Computed values

AM05 run on GaAl4P5 in I-4m2 finished: volume of the unit cell = 412.8 Å³, number of atoms in the cell = 20